Computed values

crystal & symmetry & system & method & result \\
\hline
InSe3 & P1 & at 300 K & r2SCAN+rVV10 & a-axis lattice thermal conductivity 2.2 W/mK; κ$_L$ along b 0.73 W/mK; κ$_{ph}$ ∥ c 1.1 W/mK \\
hexagonal Co (0001)/CdCl$_2$ (0001), lattice match 2 & - & - & r2SCAN+rVV10 & shortest nearest-neighbour distance across the interface 2.58 angstrom; interfacial dipole energy 0.705 eV \\